First-principles data

Compound, Space group, Functional, Largest spin moment within a sphere [μB]
monoclinic MgMn2S4, P2/m, r2SCAN, 3.64